Simulation summary

Formula	Symmetry	Case	Method	Remark	Sommerfeld constant [mJ/(mol K²)]	measured
Mn2AlB2 MAB phase	Cmmm	+1% uniaxial strain along [100]	PBEsol+DMFT	-	18.985	-
VZnGa	#194	-	PBEsol+DMFT	-	29.076	-
IrRhZnSn(1 1 0)	#216	thickness t = 4.4 Å	PBEsol+DMFT	-	6.416	-
Sc$_2$MnCuC	#123	-	PBEsol+DMFT	not the ground state	58.30	-
WCrB2	I41md	(110) surface, 4.3 Å film	PBEsol+DMFT	-	6.524	-
TiAuIn	#63	-	PBEsol+DMFT	-	12.627	-
Zr$_2$FeRh	#225	-	PBEsol+DMFT	-	13.652	-
Ba$_2$MgMnO$_6$	#225	-	PBEsol+DMFT	-	38.12	-
VW4Ge3	I4/mcm	-1.5% biaxial strain in the (001) plane	PBEsol+DMFT	-	11.184	-
Mg$_3$Ta$_2$NbN$_6$	#12	-	PBEsol+DMFT	-	8.64	-
NiNbTe	P3m1	on the lattice of NiSbTe	PBEsol+DMFT	-	30.39	-
LaTiO	#129	-	PBEsol+DMFT	-	11.388	-
Ru$_4$CoAu$_4$	#139	ε$_{biax}$ = -2.4% in the (100) plane	PBEsol+DMFT	-	70.128	-
WMoCuPt	Pmmm	-	PBEsol+DMFT	-	7.244	-
Ti6Sn2O	P-3m1	-	PBEsol+DMFT	-	29.502	-
MgFe$_4$Sn$_6$	#121	-	PBEsol+DMFT	-	150.0	-
PtRu$_3$	#221	-	PBEsol+DMFT	-	12.964	-
Pd$_2$Ni(1 0 0)	#139	thickness t = 4.1 Å	PBEsol+DMFT	-	30.78	-
Gd2Rh6BC	Fm-3m	-	PBEsol+DMFT	-	19.35	-
VCr$_2$Rh$_5$	#139	-	PBEsol+DMFT	-	59.472	-
Ti$_3$Te	#223	-	PBEsol+DMFT	-	19.224	-
RhTeS$_2$	#12	ε$_{biax}$ = +2.4% in the (001) plane	PBEsol+DMFT	-	3.228	-
Co$_3$NiPt$_4$	#139	-	PBEsol+DMFT	-	125.60	-
hexagonal C40 titanium disilicide (TiSi2)	-	at p = 3 GPa	PBEsol+DMFT	-	3.183	TiSi2 (face-centred orthorhombic, Fddd) at ambient pressure: Sommerfeld coefficient 3.36 mJ/(mol K²) (single crystal, low-temperature heat capacity)
ThCr2Si2-type SmCo2P2	-	-	PBEsol+DMFT	-	34.925	-
PdCu$_2$Te$_6$	#162	ε$_{biax}$ = +1% in the (0001) plane	PBEsol+DMFT	-	10.629	-
titanium trialuminide (TiAl$_3$)	#123	-	PBEsol+DMFT	-	8.500	-
Ni$_2$Co$_5$Cu	#65	-	PBEsol+DMFT	-	121.76	-
titanium monoselenide (TiSe)	#62	-	PBEsol+DMFT	-	3.206	-
RuPt$_2$	#12	-	PBEsol+DMFT	-	11.457	-
HfNi$_2$Si$_2$	#139	[100] axis strained uniaxially by +1.5%	PBEsol+DMFT	-	5.640	-
Ti2Cr2N3	I4/mmm	-	PBEsol+DMFT	-	26.285	-